DFT (r2SCAN) gives orthorhombic YPtGe (space group Pnma, No. 62) a ρλ along the worst axis of 25.7 ×10⁻¹⁶ Ω m².
DFT (r2SCAN) predicts that hexagonal Ta$_2$Cr$_3$Ge (space group P6$_3$/mmc, No. 194) has a ρλ along the worst axis of 25.9 ×10⁻¹⁶ Ω m².